Simulation summary

Compound  Space group  Theory  Average QTAIM atomic volume of Y [Å³]  Average QTAIM atomic volume of Cu [Å³]  Average QTAIM atomic volume of Ag [Å³]
monoclinic Y$_{8}$CuAg$_{2}$  Cm  r2SCAN  25.5  33.4  37.4